DFT results

compound	space group	system	theory	result
Ti3WAl2	P-3m1	-	PBEsol	lowest ω_opt(Γ) (< 0 if imaginary) 136.3 cm⁻¹
orthorhombic NbO5V	Ama2	ε_biax = +3.6% in the (001) plane, all other strains zero	PBEsol	lowest ω_opt(Γ) (< 0 if imaginary) 95.61 cm⁻¹; ⟨ε_∞⟩ 3.627; zero-frequency electronic refractive index (directional average) 1.905
monoclinic Al3As3GaP	Cm	-	r2SCAN	lowest ω_opt(Γ) (< 0 if imaginary) 74.83 cm⁻¹
tetragonal MgRhZr2	P4mm	external pressure of 6 GPa	HSE06	lowest ω_opt(Γ) (< 0 if imaginary) 137.7 cm⁻¹
tetragonal AgGeO4Sc	I-4	at the lattice parameters of AgAlGeO4	r2SCAN	lowest ω_opt(Γ) (< 0 if imaginary) 51.42 cm⁻¹; ⟨ε_∞⟩ 3.476; zero-frequency electronic refractive index (directional average) 1.864; optical birefringence (extraordinary minus ordinary) -0.047
monoclinic BiLaO2Se	P2_1/m	-1.5% uniaxial strain parallel to [001]	r2SCAN	lowest ω_opt(Γ) (< 0 if imaginary) 60.27 cm⁻¹; ⟨ε_∞⟩ 6.493; zero-frequency electronic refractive index (directional average) 2.548
monoclinic AgMo	P2_1/m	-	PBEsol	lowest ω_opt(Γ) (< 0 if imaginary) 98.14 cm⁻¹; λ_ep 0.369; electronic mean free path ℓ at 300 K 7.515 nm
rhombohedral Pb5Sn3	R3m	-	r2SCAN	lowest ω_opt(Γ) (< 0 if imaginary) 17.32 cm⁻¹